Calculated properties

When Pb8Se3TeS4 in Pm is calculated with DFT-r2SCAN, the conventional cell volume is 460.7 Å³ and the number of atoms in the cell is 16.